Simulation summary

At the r²SCAN+rVV10 level, Ir(SO4)2 [C2/m, No. 12] (remark: In frozen waves, with the same functional and other k-points, the mode nearest to the one at 432i cm⁻¹ lies at 364i, so that frequency is doubtful) shows a bulk modulus of 17 GPa.
According to r²SCAN, Ba4Ti3O10 [I4/mmm] has a bulk modulus of 139 GPa.
According to r²SCAN, double perovskite Ba2YBiO6 [Fm-3m, No. 225] has a bulk modulus of 128 GPa.